Calculations on GaAl3P2Bi2 (R3m) with DFT (r2SCAN) yield a unit-cell volume (hexagonal axes) of 622.3 Å³ and a number of formula units Z of 3.

Calculations on HgBe5Te6 (Cm) with DFT (r2SCAN) yield a unit-cell volume (24 atoms) of 588.4 Å³ and a volume per atom of 24.52 Å³.

With DFT (PBEsol), we obtain for Cr3Si (trichromium silicide) (Pm-3n) a unit-cell volume (Z = 2) of 89.02 Å³.

Calculations on Zr3SiO8 (R-3m) with revPBE yield a unit-cell volume (hexagonal axes, 36 atoms) of 384.0 Å³ and a volume per atom of 10.67 Å³.

With rVV10, we obtain for HfSn3S3Se5 (P3m1) a unit-cell volume of 306.1 Å³, a number of atoms in the cell of 12 and a volume per atom of 25.51 Å³.

Calculations on KTlRuCl6 (C2) with r2SCAN+rVV10 yield a unit-cell volume of 533.2 Å³ and a number of atoms in the cell of 18.

Calculations on CsCl-type TiCo with DFT (PBE) (remark: doubtful) yield a unit-cell volume of 26.17 Å³ and a number of formula units Z of 1.

Calculations on Ag3Zn3Pb2 (Pmm2) with PET-OMat-S (machine-learned potential) yield a unit-cell volume of 167.4 Å³ and a number of formula units Z of 1.

Calculations on Ta2CN (P4/mmm) with DFT (PBEsol) yield a unit-cell volume of 42.81 Å³, a number of atoms in the cell of 4 and a volume per atom of 10.70 Å³.

Calculations on Ti3N (R-3c) with r2SCAN+SOC yield a unit-cell volume (hexagonal axes) of 330.2 Å³ and a number of formula units Z of 6.

With r2SCAN+U, we obtain for Ni2FeOF5 (Pca2_1) a unit-cell volume (36 atoms) of 392.8 Å³.

With r2SCAN+rVV10, we obtain for Sr3GeO (P6_3/mmc) a unit-cell volume of 255.1 Å³, a number of atoms in the cell of 10 and a volume per atom of 25.51 Å³.

Calculations on Tl4(CO3)Cl2 (Pmm2) with r2SCAN+rVV10 yield a unit-cell volume (Z = 1) of 222.9 Å³.

With Stillinger-Weber (force field), we obtain for Hg3ZnSe4 (I-42m) a unit-cell volume of 427.5 Å³, a number of atoms in the cell of 16 and a volume per atom of 26.72 Å³.

With PET-OMAD-S (machine-learned potential), we obtain for antiperovskite Cr3GaN a unit-cell volume (Z = 1) of 53.85 Å³ and a volume per atom of 10.77 Å³.

With DFT (r2SCAN), we obtain for Al2PAs (Pca2_1) a unit-cell volume of 320.2 Å³, a number of formula units Z of 4 and a volume per atom of 20.01 Å³.